We ran r2SCAN meta-GGA on rhombohedral YOF (R-3m) and found that its cell volume V (hexagonal axes) is 236.2 Å³ and its number of formula units Z is 6. We ran r2SCAN meta-GGA on beta-cristobalite silica (I-42d) and found that its unit-cell volume (Z = 4) is 180.2 Å³. When La2Pd3PtZn4 (P-4m2) is calculated with r2SCAN meta-GGA, the cell volume V (Z = 1) is 192.7 Å³. We ran PET-MAD-S 1.6 (machine-learned potential) on VPd2Au (R-3m) and found that its conventional cell volume (hexagonal axes, Z = 3) is 184.9 Å³. When PrNdO2(CN2) (P3m1) is calculated with r2SCAN meta-GGA, the volume of the unit cell (7 atoms) is 111.6 Å³. When K2PtH4 (I4/mmm) is calculated with DFT-LDA, the volume of the conventional unit cell is 232.0 Å³, the number of formula units Z is 2 and the volume per atom is 16.57 Å³. When BaMnAs2 (Pmm2) is calculated with r2SCAN meta-GGA, the cell volume (16 atoms) is 415.0 Å³ and the volume per atom is 25.94 Å³. We ran r2SCAN meta-GGA on ZrNi8 (I4/mmm) and found that its cell volume V (Z = 2) is 208.1 Å³ and its volume per atom is 11.56 Å³. We ran WC on Al2GaP2As (Imm2) and found that its cell volume V is 257.4 Å³ and its number of atoms in the cell is 12. When Ag2In2SnSb (R3m) is calculated with DFT-LDA, the unit cell volume (hexagonal axes) is 427.7 Å³, the number of formula units Z is 3 and the volume per atom is 23.76 Å³. We ran rigid-ion Morse (force field) on BaAl2SnO6 (Imm2) and found that its unit cell volume (20 atoms) is 221.2 Å³ and its volume per atom is 11.06 Å³. We ran MACE-MPA-0+D3(BJ) (machine-learned potential) on SrPbTi2O6 (I-42m) and found that its unit-cell volume is 243.5 Å³, its number of formula units Z is 2 and its volume per atom is 12.17 Å³.